crystal & space group & theory & result \\
\hline
Li3(TeO3)(OH) & P21/m & r²SCAN+rVV10 & exfoliation energy 20.0 meV Å⁻²; energy of exfoliation 38 meV per atom; monolayer ionization energy 5.51 eV \\
CrSe$_{2}$ & P6$_{3}$/mmc & r²SCAN+rVV10 & exfoliation energy 21.4 meV Å⁻²; energy of exfoliation 67 meV per atom; monolayer ionization energy 5.95 eV; monolayer electron affinity 5.43 eV \\